| Crystal | Symmetry | Method | Remark | Result |
|---|---|---|---|---|
| γ-SnF2 | - | HSE06+D3 | - | magnetic moment 0.00 μB/formula unit |
| Y2Co2Al2O9 | Pbam | r²SCAN | - | total magnetization 0.00 μB per formula unit |
| ZnSc3N2 | P63/mmc | r²SCAN | - | magnetic moment 0.2 μB per formula unit |
| GeSbTe3 | R3m | optB86b-vdW | - | total magnetic moment 0.00 μB/formula unit |
| GaGeSiP | R3m | r²SCAN | - | total magnetic moment 0.00 μB/formula unit |
| Gd4Al4O11 | Pm | r²SCAN | - | total spin moment per formula unit 0.00 μB |
| Li2Ni3AlO6 | C2 | PBE+U | other calculations of this phase find no net moment | magnetic moment per formula unit 5.00 μB |
| L21 MnPd2Sn | - | r²SCAN+rVV10 | - | total magnetic moment 4.35 μB/formula unit |
| LiGaTeS | I212121 | r²SCAN | - | total spin moment 0.00 μB per formula unit |
| Cs4Fe2O5 | C2/c | PBE+U | - | total magnetization 0.00 μB per formula unit |
| AlB2-type MnB2 | - | r²SCAN | - | net moment per formula unit 0.00 μB |
| CrReO4 | P-43m | WC | another spin order may be lower | magnetic moment per formula unit 4.81 μB |
| SnGeS4 | P2/m | vdW-DF3-opt2 | - | magnetic moment 0.00 μB per formula unit |
| Cs2SnF4 | Cmcm | r²SCAN+rVV10 | - | net moment 0.00 μB/formula unit |
| Th3CO4 | R-3m | r²SCAN | - | total spin moment per formula unit 0.00 μB |
| TiW | Cmmm | r²SCAN | - | total magnetic moment 0.00 μB/formula unit |
| Ba2BiFeS5 | Pnma | r²SCAN+rVV10 | - | magnetic moment 0.00 μB per formula unit |
| Cs2CdNiF6 | P4/mmm | PBE+U | - | total spin moment per formula unit 0.00 μB |
| CoMn2F6 | C2/c | r²SCAN+U | - | total spin moment per formula unit 0.00 μB |
| BaMn2SnO6 | P4/mmm | LDA | another spin order may be lower | total magnetic moment 5.91 μB/formula unit |
| η-Ti4Ni2O | - | r²SCAN | - | total magnetization 3.03 μB per formula unit |
| Cu3ScO3 | P2 | r²SCAN | - | net moment per formula unit 0.00 μB |
| YErNi6Si4 | P6/mmm | GGA-PBEsol | not the ground state | net magnetic moment 2.79 μB per formula unit |
| VPdGa | P-62m | HSE | another spin order may be lower | total magnetization 2.31 μB per formula unit |
| Tb2CuO4 | I4/mmm | r²SCAN | 4f moments left out | magnetic moment per formula unit 0.00 μB |
| LiHfZrN3 | R-3m | r²SCAN | - | magnetic moment 0.00 μB per formula unit |
| Fe3In | Fm-3m | WC | another spin order may be lower | net moment 6.74 μB/formula unit |
| CuGaI4 | I-4 | r²SCAN | - | total spin moment 0.00 μB/formula unit |
| NaMn2InTe4 | I-42m | HSE | - | net magnetic moment 0.00 μB per formula unit |
| P4O6S4 | R3c | r²SCAN+rVV10 | - | magnetic moment per formula unit 0.00 μB |
| LiPb3 | I4/mmm | r²SCAN | - | total spin moment per formula unit 0.00 μB |
| LuCuO3 | P-1 | r²SCAN+U | - | magnetic moment 0.00 μB/formula unit |